Computed values

With r²SCAN+rVV10, we obtain for monoclinic Ag2ZnGeTe2Se2 (C2, No. 5) a volume of the unit cell of 433.9 Å³, a number of atoms in the cell of 16 and a volume per atom of 27.12 Å³.
With DFT-HSE06, we obtain for LaTa3O6 (P63/mcm) a unit cell volume of 269.4 Å³, a number of atoms in the cell of 20 and a volume per atom of 13.47 Å³.
Calculations on rhombohedral Cd7S2Se3Te2 (R3m, No. 160) with DFT-HSE06 yield a unit cell volume (hexagonal axes) of 1246 Å³, a number of formula units Z of 3 and a volume per atom of 29.66 Å³.
With MACE-MPA-0 (machine-learned potential), we obtain for Ti5NbN6 (C2/m) a volume of the conventional unit cell (Z = 2) of 234.1 Å³.
Calculations on tetragonal YSnTe (P4/nmm, No. 129) with r²SCAN+rVV10 yield a unit-cell volume of 167.2 Å³ and a number of atoms in the cell of 6.
With rSCAN, we obtain for orthorhombic ordered Si0.5Sn0.5 (Iba2, No. 45) a unit-cell volume of 396.2 Å³ and a number of atoms in the cell of 16.
Calculations on rhombohedral AlB3N4 (R3m, No. 160) with DFT-PBEsol yield a unit cell volume (hexagonal axes) of 167.5 Å³ and a number of atoms in the cell of 24.
With r²SCAN+rVV10, we obtain for hexagonal Ba2SrI3Br3 (P-6, No. 174) a unit cell volume (Z = 1) of 319.8 Å³.
With vdW-DF2, we obtain for IrAsTe (P213) a volume of the conventional unit cell (Z = 4) of 270.7 Å³.
With DFT-r2SCAN, we obtain for CdGaSbTe (R3m) a conventional cell volume (hexagonal axes, Z = 3) of 382.2 Å³.
With PET-OMat-S (machine-learned potential), we obtain for B2 MnRh a unit cell volume (Z = 1) of 27.80 Å³.
With DFT (LDA), we obtain for CS2 (Cmce) (remark: doubtful: it relaxed to a cell whose proportions differ from the given one's by over 8%) a unit-cell volume of 262.2 Å³ and a number of formula units Z of 4.
Calculations on hexagonal AgCd3Hf3F20 (P63/m, No. 176) with DFT-r2SCAN yield a unit cell volume of 805.1 Å³ and a number of atoms in the cell of 54.
With SevenNet-l3i5+D3(BJ) (machine-learned potential), we obtain for tetragonal RhTaO4 (I41md, No. 109) a unit cell volume (Z = 4) of 274.1 Å³ and a volume per atom of 11.42 Å³.
Calculations on hexagonal FeBe2 (P63/mmc, No. 194) with DFT-r2SCAN yield a unit-cell volume of 207.4 Å³ and a number of atoms in the cell of 24.
With DFT-r2SCAN, we obtain for monoclinic La3Fe2RuCo6 (C2/m, No. 12) a cell volume V of 447.0 Å³ and a number of formula units Z of 2.
Calculations on LiBeSbO3 (P-1) with DFT-r2SCAN yield a volume of the unit cell (12 atoms) of 160.4 Å³.
Calculations on tetragonal indium (In) (I4/mmm, No. 139) with DFT-PBEsol yield a conventional cell volume (2 atoms) of 51.05 Å³.
With DFT-HSE06, we obtain for tetragonal CrPt2In (P4/mmm, No. 123) a conventional cell volume of 65.26 Å³ and a number of formula units Z of 1.
With DFT-r2SCAN, we obtain for tetragonal TaRh (P4/mmm, No. 123) a volume of the conventional unit cell (2 atoms) of 31.22 Å³.
With DFT-r2SCAN, we obtain for orthorhombic NiMnFeO4 (Imma, No. 74) a unit cell volume of 285.6 Å³ and a number of formula units Z of 4.
With DFT-r2SCAN, we obtain for Nb2Ru4LiIn (P4/mmm) a unit cell volume of 120.9 Å³ and a number of formula units Z of 1.
With SevenNet-l3i5 (machine-learned potential), we obtain for Ca2ZrBiO6 (P21/c) a volume of the unit cell of 281.5 Å³ and a number of atoms in the cell of 20.
Calculations on monoclinic CrBiS2 (C2/m, No. 12) with DFT-PBEsol (remark: doubtful: it relaxed to a cell whose proportions differ from the given one's by over 8%) yield a volume of the unit cell of 168.0 Å³, a number of atoms in the cell of 8 and a volume per atom of 21.00 Å³.